DFT results

Calculations on Fe migration by the interstitial mechanism in Al2O3 (corundum, charge +3, unpaired electrons: 1) with r2SCAN meta-GGA (remark: 1 of the search's elastic bands or relaxations gave no result, which could hide a lower path; If the spin changes on the way, to 3 unpaired electrons, the barrier in r2SCAN in the smaller cell could be as low as 3.35 eV; If the spin changes on the way, to 5 unpaired electrons, the barrier in r2SCAN could be as low as 2.87 eV; In HSE06 the form with 5 unpaired electrons is 0.38 eV lower, and its own barrier is 2.80 eV; this method missed its lab check) yield a migration energy barrier in the [0 0 1] direction of 3.75 eV.